DFT results

We ran HSE on RbVTe$_{2}$ [C2/c] and found that its calculated band gap is 0.66 eV.
When Na2CaSbH [P4/mmm] is calculated with HSE, the calculated band gap is 1.08 eV.
We ran HSE on Na$_{2}$Bi(CO$_{3}$)(PO$_{4}$) [P2$_{1}$/m] and found that its calculated band gap is 5.04 eV.
We ran HSE on RbK2SbF6 [R3] and found that its calculated band gap is 5.90 eV.
When Tl$_{3}$PmDy$_{2}$S$_{6}$ [C2/m] is calculated with HSE (remark: 4f levels left out), the calculated band gap is 2.17 eV.
We ran r²SCAN on MnCu$_{2}$Al$_{3}$ [Cmmm] and found that its calculated band gap is 0.00 eV.
When SiGe5O12 [Cm] (at 6 GPa) is calculated with HSE, the calculated band gap is 5.61 eV.
We ran B1WC on chalcopyrite ZnSnN2 [I-42d] and found that its calculated band gap is 1.07 eV.